Simulation summary

Formula; Symmetry; Method; Remark; Result
hcp Ir; P63/mmc; LDA; -; "volume of the unit cell 27.64 Å³; number of atoms in the cell 2; volume per atom 13.82 Å³"
chromium manganese telluride (CrMnTe2); P-3m1; MACE-MPA-0 (machine-learned potential); doubtful: it relaxed to a cell whose proportions differ from the given one's by over 8%; "volume of the unit cell 93.86 Å³; number of formula units Z 1"
Ba2Zn2BiSbF2; P4mm; r2SCAN; -; volume of the unit cell (Z = 1) 197.2 Å³
Y3Co3Sn intermetallic; Cmcm; r2SCAN; -; "volume of the unit cell (Z = 4) 569.4 Å³; volume per atom 20.33 Å³"